CuBr (space group P6<sub>3</sub>mc)
functional: DFT-PBE
unit cell volume (4 atoms): 94.79 Å³

Hf20Ag3AuSn12 (space group P-31m)
functional: DFT (r2SCAN)
volume of the unit cell (Z = 1): 754.6 Å³

In<sub>2</sub>PAs (space group P-4m2)
functional: DFT-PBE
unit cell volume: 112.1 Å³
number of formula units Z: 1

WSrBa<sub>2</sub>O<sub>6</sub> (space group C2/m)
functional: PET-OMAD-S (machine-learned potential)
cell volume V: 312.2 Å³
number of atoms in the cell: 20

Zr<sub>3</sub>Ba<sub>4</sub>Se<sub>10</sub> (space group I4/mmm)
functional: DFT (r2SCAN)
cell volume (Z = 2): 1024 Å³
volume per atom: 30.12 Å³

AuNi2In (space group I-4m2)
functional: optB88-vdW
volume of the unit cell (8 atoms): 119.4 Å³

Ag<sub>6</sub>TlKSe<sub>4</sub> (space group Cm)
functional: DFT-PBE
cell volume (24 atoms): 594.6 Å³

Ir<sub>4</sub>La<sub>2</sub>Si<sub>4</sub>ON (space group P4/mmm)
functional: DFT (r2SCAN)
cell volume V (Z = 1): 193.2 Å³

AsTe<sub>3</sub> (space group R-3m)
functional: r²SCAN+rVV10
volume of the unit cell (hexagonal axes, Z = 3): 341.0 Å³

PdLa<sub>2</sub>O<sub>2</sub>Se<sub>2</sub> (space group Immm)
functional: optB86b-vdW
cell volume V (Z = 2): 286.3 Å³

SnGe2Te3 (space group P4/mmm)
functional: DFT-PBEsol
cell volume V (12 atoms): 332.2 Å³

HgZn<sub>3</sub>Mg<sub>2</sub>O<sub>6</sub> (space group C2)
functional: hybrid DFT (HSE06)
conventional cell volume (Z = 2): 250.4 Å³
volume per atom: 10.43 Å³

orthorhombic YTiB4 (space group Pmmm)
functional: DFT (r2SCAN)
unit cell volume (Z = 1): 62.20 Å³

Pb<sub>9</sub>SnSi<sub>2</sub> (space group P-4m2)
functional: DFT-PBEsol
unit cell volume (Z = 1): 439.3 Å³
volume per atom: 36.61 Å³

Ca3Co13C2 (space group P6/mmm)
functional: DFT (r2SCAN)
cell volume V: 229.3 Å³
number of atoms in the cell: 18

Ag3CuS2 (space group R-3m)
functional: DFT-PBEsol
cell volume (hexagonal axes): 420.6 Å³
number of atoms in the cell: 18

AlIn<sub>3</sub>P<sub>2</sub>As<sub>2</sub> (space group C2)
functional: r²SCAN+SOC
unit cell volume: 408.6 Å³
number of atoms in the cell: 16

MoFe2B4 (space group Immm)
functional: DFT-PBEsol
unit cell volume: 113.1 Å³
number of formula units Z: 2

CsClF2 (space group P63/mmc)
functional: BLYP
cell volume V: 257.5 Å³
number of formula units Z: 2

InAu<sub>6</sub>Mn<sub>2</sub> (space group C2/m)
functional: DFT (r2SCAN)
unit cell volume (Z = 2): 317.0 Å³

Mg<sub>2</sub>Li<sub>2</sub>Sr<sub>3</sub>P<sub>4</sub> (space group P-3m1)
functional: hybrid DFT (HSE06)
unit cell volume: 247.9 Å³
number of formula units Z: 1

LaTi3O6 (space group P21/m)
functional: r²SCAN+U
unit cell volume (Z = 4): 484.8 Å³
volume per atom: 12.12 Å³

MnCo<sub>3</sub>O<sub>4</sub> (space group Pmn2<sub>1</sub>)
functional: r²SCAN+U
unit cell volume (16 atoms): 196.2 Å³
volume per atom: 12.26 Å³

Tl5BiSe4 (space group C2/m)
functional: DFT-PBEsol
unit-cell volume: 601.8 Å³
number of formula units Z: 2

RhSr<sub>15</sub>Ge<sub>16</sub>O<sub>48</sub> (space group Fmm2)
functional: r²SCANh
volume of the conventional unit cell (Z = 4): 3475 Å³

ZrHfZn<sub>2</sub>O<sub>6</sub> (space group Fm-3m)
functional: DFT-PBE
conventional cell volume: 552.4 Å³
number of formula units Z: 4

Cu<sub>2</sub>AgAl (space group P-3m1)
functional: DFT (LDA)
cell volume: 52.89 Å³
number of formula units Z: 1

GaScN<sub>2</sub> (space group P4/nmm)
functional: PET-OMAD-S (machine-learned potential)
volume of the conventional unit cell: 82.99 Å³
number of formula units Z: 2

Sn<sub>3</sub>Rh<sub>4</sub>Y<sub>2</sub>Mg<sub>2</sub>Si (space group Cm)
functional: PET-OMat-S (machine-learned potential)
cell volume V: 468.2 Å³
number of formula units Z: 2

Sc8ZrTi9B36 (space group R-3m)
functional: DFT (r2SCAN)
volume of the unit cell (hexagonal axes, 162 atoms): 1500 Å³

Al<sub>2</sub>CuAg (space group R3m)
functional: OFR2
conventional cell volume (hexagonal axes): 176.7 Å³
number of formula units Z: 3

SnGePI (space group Pmn2<sub>1</sub>)
functional: rev-vdW-DF2
volume of the conventional unit cell: 221.8 Å³
number of formula units Z: 2